Calculated properties

| Compound | Symmetry | Method | Result |
|---|---|---|---|
| Fe6CoAl | #123 | PBEsol | unit cell volume (Z = 1) 89.82 Å³ |
| CdAgAsO4 | #63 | PBEsol | unit cell volume (Z = 4) 375.0 Å³ |
| Pb2BiTaO6 | #123 | MACE-MPA-0 (machine-learned potential) | unit cell volume 156.3 Å³; number of formula units Z 1 |
| Co2NiCuAl4 | Pmm2 | EAM (force field) | unit cell volume (Z = 1) 106.2 Å³ |